Simulation summary

Al2BiSb (Pna21, No. 33) was studied in r2SCAN+rVV10, where its magnetic moment equals 0.00 μB/formula unit.

Within r²SCAN, SnO(SO4) (C2/c, No. 15) is found to have a magnetic moment of 0.00 μB/formula unit.

Within r²SCAN, Mg3CoU2Ru3SbO20 (Cmm2, No. 35) (remark: the magnetic order is undecided) is found to have a magnetic moment of 1.99 μB/formula unit.

Cu3Ti3S8 (R-3m, No. 166) was studied in r²SCAN, where its magnetic moment equals 0.00 μB/formula unit.

Zn3Sb2As4 (C2/c) was studied in r2SCAN+rVV10, where its magnetic moment equals 0.00 μB/formula unit.

Within r²SCAN, PtTi15O32 (P1, No. 1) is found to have a magnetic moment of 0.00 μB/formula unit.

Within r²SCAN, BaSrZrSnO6 (F-43m, No. 216) is found to have a magnetic moment of 0.00 μB/formula unit.

Sr3MnFeO7 (I4mm, No. 107) was studied in r2SCAN+U, where its magnetic moment equals 4.00 μB/formula unit.

Within r2SCAN+rVV10, Bi4O4Se3 (Cm) is found to have a magnetic moment of 0.00 μB/formula unit.

Within r²SCAN, MnNi3Cu (C2, No. 5) is found to have a magnetic moment of 5.68 μB/formula unit.

AlVSe4 (P2/m, No. 10) was studied in LDA, where its magnetic moment equals 0.00 μB/formula unit.

Within r²SCAN, Sn4Si (I41/a) is found to have a magnetic moment of 0.00 μB/formula unit.